First-principles data

Ba2 Bi1 F2 [I4/mmm] by r2SCAN+rVV10, harmonic → upper-to-lower edge frequency ratio of the lowest phonon band gap (r2SCAN, 1 if no gap) 1.36, zero-point energy (ZPE) calculated with r2SCAN 26.4 meV/atom, vibrational entropy S_vib at 298 K (r2SCAN) 200.0 J/(mol K)
As3 F1 Sr6 [Cmc2₁] by r2SCAN+rVV10 → hull distance 113 meV/atom, cohesive energy 3.74 eV atom⁻¹, density of states at the Fermi level 0.36 per eV per atom, unrenormalized Sommerfeld coefficient γ0 8.5 mJ/(mol K²), ρ 3.88 g/cc
MAX-phase Ta₂GaC by DFT-r2SCAN → CV at 50 K 22.8 J/(mol K), CV at 100 K 51.6 J/(mol K), CV at 200 K 72.8 J/(mol K), CV at 298 K 83.2 J/(mol K), CV at 600 K 94.4 J/(mol K), CV at 1000 K 97.6 J/(mol K)
Co8 Fe3 Ir3 [Cmmm], -3% uniaxial strain along [010] by PBEsol+DMFT → coefficient of the T-linear term in the electronic heat capacity 134.86 mJ/(mol K²)
Cu₁₀Sn₃ co-doped with Ni (2 of 20 Cu sites) and Pb (2 of 6 Sn sites) by DFT-r2SCAN (remark: it fails the test of stability) → volume change on formation from the elements -8.88 %, ΔfH 0.0456 eV/atom, energy above the convex hull of competing phases 0.0956 eV/atom
In1 Ir1 Li2 [F4̄3m] by DFT-r2SCAN → hull distance 35 meV/atom, cohesive energy 3.49 eV atom⁻¹, density of states at the Fermi level 0.29 per eV per atom, unrenormalized Sommerfeld coefficient γ0 2.76 mJ/(mol K²), ρ 8.68 g/cc, heat of formation with spin-orbit effects included -0.309 eV atom⁻¹
Al1 Mg1 O5 P1 [P2₁/c] by DFT-r2SCAN → CV at 50 K 12.0 J/(mol K), CV at 100 K 42.4 J/(mol K), CV at 200 K 92.8 J/(mol K), CV at 298 K 125.6 J/(mol K), CV at 600 K 171.2 J/(mol K), CV at 1000 K 188.0 J/(mol K)
Mo3 V2 [R3̄m] by DFT-r2SCAN → hull distance 0.0 meV/atom, cohesive energy 5.38 eV atom⁻¹, density of states at the Fermi level 0.57 per eV per atom, unrenormalized Sommerfeld coefficient γ0 6.75 mJ/(mol K²), ρ 8.86 g/cc